Task: estimate the DFT-PBEsol result for MnIrCuZn (F4̄3m, cubic) (remark: not the ground state).
Answer: magnetic moment 3.79 μB/formula unit

Q: What does DFT-r2SCAN give for Fe7Ni3 (C2/m)?
A: The magnetic moment is 22.08 μB/formula unit.

Q: What does PBEsol+SOC give for CoPt₂Ni (P1̄, triclinic) (remark: another spin order may be lower)?
A: The magnetic moment is 3.03 μB/formula unit.

Task: estimate the DFT-r2SCAN result for delta-AlO(OH) (Pmn2₁, orthorhombic).
Answer: magnetic moment 0.00 μB/formula unit

Task: estimate the DFT-r2SCAN result for MnNi₄Ga (Cmcm, orthorhombic).
Answer: magnetic moment 5.18 μB/formula unit

Q: What does r²SCAN+rVV10 give for Rb₂AuInI₆ (C2/m, monoclinic)?
A: The magnetic moment is 0.00 μB/formula unit.

Q: What does HSEsol give for SnGe₆Si (I4̄2m, tetragonal)?
A: The magnetic moment is 0.00 μB/formula unit.

Task: estimate the r²SCAN+rVV10 result for Li₂P₂S₆ (C2/m, monoclinic).
Answer: magnetic moment 0.00 μB/formula unit